DFT results

| Formula | Symmetry | System | Functional | Remark | Result |
|---|---|---|---|---|---|
| AlScIn2N4 | R-3m | - | PET-OMat-S+D3(BJ) (machine-learned potential) | - | volume 11 Å³ per atom |
| TiSnGeO6 | P-31c, No. 163 | - | r2SCAN | - | vibrational free energy (50 K) 76 meV/atom; vibrational free energy (100 K) 75 meV/atom; vibrational free energy (200 K) 69 meV/atom; vibrational free energy (298 K) 57 meV/atom; vibrational free energy (600 K) -16 meV/atom; vibrational free energy (1000 K) -166 meV/atom |
| Ca2MnO4 | Pbam, No. 55 | - | r2SCAN+U | - | volume 12 Å³ per atom |
| non-crystalline Ta2O5 | - | S-for-O substitution | HSE06 | this method failed its lab check; a learned potential made the glass | standard deviation over sites of the transition level above valence band (+2/+1) 0.35 eV; standard deviation over sites of the transition level above valence band (+1/0) 0.26 eV; standard deviation over sites of the transition level above valence band (0/-1) 0.14 eV; standard deviation over sites of the transition level above valence band (+2/0) 0.26 eV |
| Sr4Se3S | P4/mmm, No. 123 | La-for-Sr substitution, 1a site (0, 0, 0), most favorable growth conditions for the defect | r2SCAN+rVV10 with HSE06 band edges | further charges may be stable | formation energy with Fermi level at valence band top (charge +1) -2.28 eV |
| PrCuCd | P-62m, No. 189 | - | Meep, on r2SCAN | - | wire-grid extinction ratio at 193 nm 9.1 dB; wire-grid transmittance at 193 nm 23 % |
| Sc3RhPt3 | R-3 | - | r2SCAN | - | field gradient Vzz (Sc) -1.94 ×10²¹ V/m²; field gradient's asymmetry (Sc) 0.49; quadrupole coupling size (Sc) 10.3 MHz; highest NQR line (Sc) 2.16 MHz |
| PtInTe4 | C2/m, No. 12 | - | r2SCAN+rVV10 | - | wavelength (dip in reflectance) 470 nm; reflectance (dip in reflectance) 54 % |
| TaRu16Si15 | Fm-3m, No. 225 | - | r2SCAN | - | lowest plasma frequency of any direction 3.90 eV; highest plasma frequency of any direction 3.90 eV; plasma frequency along a 3.90 eV; plasma frequency along b 3.90 eV; plasma frequency along c 3.90 eV; root-mean-square Fermi velocity 7.48 10⁵ m/s |
| CaCu6Au6 | Immm, No. 71 | - | r2SCAN | - | states at the Fermi level per eV per atom of its element (Ca 3d) 0.23; states at the Fermi level per eV per atom of its element (Cu 3d) 0.10; states at the Fermi level per eV per atom of its element (Au 5d) 0.072 |
| In4AlSb5 | R3m | - | HSE06 | - | volume 34 Å³ per atom |
| C16H18Br2N2NiO2S4 | P-1, No. 2 | - | r2SCAN+rVV10 | - | effective density of valence states at 300 K 2.9e+20 per cm³; distance to the next valence band of its spin 0.58 eV; distance to the valence top of the other spin 0.90 eV |
| Pt2PdSn | P4/mmm, No. 123 | - | r2SCAN | - | colour CIELAB (L*) 84; colour CIELAB (a*) 2; colour CIELAB (b*) 2; colour CIELAB (C*) 3 |
| DyPdBi | F-43m | - | r2SCAN | - | rms displacement along one axis at 298 K (Dy) 0.080 Å; rms displacement along one axis at 298 K (Pd) 0.089 Å; rms displacement along one axis at 298 K (Bi) 0.078 Å |
| Pd8O4BrCl7 | Pmm2 | - | r2SCAN | - | volume 20 Å³ per atom |
| InGaSe2 | P21/m, No. 11 | - | PBEsol | doubtful: it relaxed to a cell whose proportions differ from the given one's by over 8% | highest zone-centre vibration of the computed cell 298.7 cm⁻¹ |
| Cu10Hg3Zn2Sn5S20 | C2 | (11-4) surface, ending in Hg3Zn2Sn5S10 over Cu10S10 | r2SCAN | - | work function 5.2 eV |
| Na2LiGaBr4 | Imma, No. 74 | - | r2SCAN+rVV10 | - | hole mass (along b) 0.93 m_e; hole mass (along a) 3.2 m_e; hole mass (along c) 3.7 m_e |
| C6H8Cl2N4S2 | P21/c, No. 14 | - | HSE06 | - | theoretical least direct gap 3.73 eV; theoretical band gap with spin-orbit coupling 3.51 eV |
| Nd3CuGeS7 | P63, No. 173 | - | r2SCAN | - | electrons per atom (filled shells, S 3p) 4.7; band centre from the valence band top (filled shells, S 3p) -2.57 eV |
| Ca2LaNbO6 | Pc, No. 7 | - | r2SCAN | - | field gradient Vzz (La) -13.7 ×10²¹ V/m²; field gradient's asymmetry (La) 0.49; quadrupole coupling size (La) 68.3 MHz; highest NQR line (La) 14.3 MHz; field gradient Vzz (Nb) -2.97 ×10²¹ V/m²; field gradient's asymmetry (Nb) 0.71 |
| C24H28B2CaN16O2 | P-1, No. 2 | - | r2SCAN+rVV10 | - | energy above hull 175 meV/atom; cohesive energy 5.00 eV/atom; density 1.43 g/cm³ |
| VMn2Co3 | Cmmm, No. 65 | - | r2SCAN | - | formation energy -0.2 eV per atom |
| Rh7Pt2 | P-31m, No. 162 | - | r2SCAN | - | volume 14 Å³ per atom |